Simulation summary

[AM05] Ga3La (#194), Ga-site Si, 1 in 18: electronic density of states near the Fermi level (within about 0.4 eV) = 0.299 states/eV per atom